First-principles data

crystal	space group	system	theory	result
half-Heusler PtYbSb	-	-	r²SCAN	ε_1 at 633 nm 12; imaginary part of the dielectric constant at a wavelength of 633 nm 3.7
ZrNbB4 (zirconium niobium boride)	Pmmm	1/1 superlattice	GGA-PBEsol	volume 9.6 A^3/atom